MACE-MPA-0 (machine-learned potential) gives Co2AgSi2 (space group P4/mbm) a lowest optical phonon at the zone centre (negative if imaginary) of 51.91 cm⁻¹.

r2SCAN meta-GGA gives NaAm2S3 (space group Immm) a site moments (Am) of 6.16 μB.

r2SCAN meta-GGA predicts that Y2Ni3AgGe4 (space group P-4m2) has a states at the Fermi level of 0.41 per eV per atom.

r2SCAN+rVV10 gives the (001) surface of BiScS3 (space group P21/m) (ending in S over Bi) a tensile surface stress averaged over directions of 0.5 N/m.

r2SCAN meta-GGA gives ZrNb₂Al (space group Cmcm, #63) a resistivity times mean free path along worst axis of 19.5 ×10⁻¹⁶ Ω m².

DFT (PBEsol) gives Cu3Al3SeS5 (space group P31m) a transverse speed of sound in a polycrystal of 2.546 km/s and an elastic Debye temperature of 321.5 K.

r2SCAN+rVV10 gives SrCaNiSi (space group R3m, #160) a colour CIELAB (L*) of 76, a colour CIELAB (a*) of 5, a colour CIELAB (b*) of 1 and a colour CIELAB (C*) of 5.

PET-OMat-S (machine-learned potential) predicts that Mo4W5 (space group P-3m1) has a lowest optical phonon at the zone centre (negative if imaginary) of 113.6 cm⁻¹.

r2SCAN+U predicts that Pb₃Cr₂(PO₄)₄ (space group P2₁/c, #14) has a net magnetic moment of 0.00 μB per atom.

MEAM (force field) predicts that B19 TiPt (space group Pmma) (-2% biaxial strain in the (100) plane) has an energy relative to the unstrained cell of 14.99 meV/atom and a mean in-plane stress, positive in tension of -7.956 GPa.

HSE06 hybrid DFT predicts that RbNiO6I (space group P312) (at 6 GPa) has an onset of strong absorption (10 per μm) of 3.453 eV, a reflectance at 589 nm of 12.98 % and a refractive index at 589 nm of 2.127.

r2SCAN with spin–orbit coupling predicts that K₄MgU₃N₈ (space group R-3m, #166) has a r2SCAN gap with the coupling of 1.05 eV.